First-principles data

r²SCAN run on Ti3Ca on amorphous ZrO2 (remark: a learned potential made the glass; this method failed a lab check: effective work function on HfO₂) finished: effective work function = 3.528 eV
r2SCAN+SOC run on TaFe2Pt8 intermetallic (C2/m, No. 12) finished: magnetic anisotropy constant = 3.16 MJ/m³, magnetic anisotropy field = 14 T, magnetic hardness parameter = 3.53, bound on the energy product = 63 kJ/m³, spin magnetisation = 0.56 T
r²SCAN run on Sr7CaPd2O12 (R32) finished: rms displacement along one axis at 298 K (Sr) = 0.077 Å, rms displacement along one axis at 298 K (Ca) = 0.075 Å, rms displacement along one axis at 298 K (Pd) = 0.057 Å, rms displacement along one axis at 298 K (O) = 0.083 Å
SevenNet-l3i5 (machine-learned potential) run on Na3Tl3Ga2N6 (P-6) (remark: without LO-TO splitting) finished: top optical phonon = 614 cm⁻¹